Simulation summary

At the DFT-r2SCAN level, CaIrCuSi2 in I-4m2 shows a D(E) averaged from about 0.2 eV below to about 0.2 eV above EF of 0.396 states/eV per atom, a direction-averaged Drude plasma frequency of 5.166 eV, an in-plane Drude plasma frequency of 5.326 eV, a bare c-axis plasma frequency ωp,c of 4.832 eV, a (ρλ)_avg over directions of 12.58 10⁻¹⁶ Ω m² and a basal-plane resistivity scaling figure of merit (ρ0λ) of 11.89 10⁻¹⁶ Ω m².
According to DFT-PBEsol, InB₄N₂As₃ in R3m has a D(E) averaged from about 0.2 eV below to about 0.2 eV above EF of 0.115 states/eV per atom.
According to AM05+SOC, YHf₂N₃ in P3̄m1 has a D(E) averaged from about 0.2 eV below to about 0.2 eV above EF of 0.246 states/eV per atom.
At the DFT-PBEsol level, a (1 0 0)-oriented In₂BPAs₂ surface in Imm2 (7.6 Å thick layer) shows a D(E) averaged from about 0.2 eV below to about 0.2 eV above EF of 0.133 states/eV per atom.
At the DFT-r2SCAN level, a (1 0 0)-oriented Nb₅V surface in C2/m (4.8 Å thick layer) shows a D(E) averaged from about 0.2 eV below to about 0.2 eV above EF of 0.721 states/eV per atom.
At the DFT-r2SCAN level, a (1 0 0)-oriented TiNb₂Ge₂ surface in P4/mbm (6.7 Å thick layer) shows a D(E) averaged from about 0.2 eV below to about 0.2 eV above EF of 1.015 states/eV per atom.
According to TPSS, orthorhombic osmium diboride in Pmmn (biaxial ε∥ = -2%, (001) plane) has a D(E) averaged from about 0.2 eV below to about 0.2 eV above EF of 0.195 states/eV per atom, an energy relative to the unstrained structure of 17.05 meV/atom and a ⟨σ∥⟩ (tension positive) of -15.39 GPa.
At the DFT-r2SCAN level, Sc2C in P-3m1 (-2.25% biaxial strain in the (0001) plane, other dimensions held) shows a D(E) averaged from about 0.2 eV below to about 0.2 eV above EF of 0.708 states/eV per atom, an average vF of 2.272 10⁵ m/s, an energy relative to the unstrained structure of 15.11 meV/atom and a ⟨σ∥⟩ (tension positive) of -6.304 GPa.
At the DFT-r2SCAN level, RhZnCu₄ in F4̄3m (lattice parameters set to RhAuCu₄ values) shows a D(E) averaged from about 0.2 eV below to about 0.2 eV above EF of 0.459 states/eV per atom, a direction-averaged Drude plasma frequency of 5.005 eV and a (ρλ)_avg over directions of 10.58 10⁻¹⁶ Ω m².
According to DFT-PBEsol, Rh₄CuAl₅ in P4/mmm has a D(E) averaged from about 0.2 eV below to about 0.2 eV above EF of 0.240 states/eV per atom, a modulus of rigidity (Hill average) of 101.8 GPa, a Young's modulus (Voigt–Reuss–Hill average) of 259.6 GPa, an elastic stiffness constant C11 of 319.0 GPa, an elastic stiffness constant C12 of 128.7 GPa and an elastic stiffness constant C13 of 139.3 GPa.
At the DFT-HSE06 level, a (1 0 0)-oriented CaAu₄Cd₂ surface in I4/mmm (7.1 Å thick layer) (remark: doubtful) shows a D(E) averaged from about 0.2 eV below to about 0.2 eV above EF of 0.297 states/eV per atom.
According to DFT-PBEsol, In₄PSb₃ in R3m (biaxial ε∥ = -3%, (0001) plane) has a D(E) averaged from about 0.2 eV below to about 0.2 eV above EF of 0.051 states/eV per atom, an energy relative to the unstrained structure of 17.93 meV/atom and a ⟨σ∥⟩ (tension positive) of -3.085 GPa.